Computed values

When manganese orthosilicate [I-4] is calculated with r2SCAN meta-GGA, the cell volume (Z = 2) is 183.5 Å³.

We ran PET-MAD-S 1.6 (machine-learned potential) on SrAgSi [I-4m2] and found that its cell volume is 301.8 Å³, its number of atoms in the cell is 12 and its volume per atom is 25.15 Å³.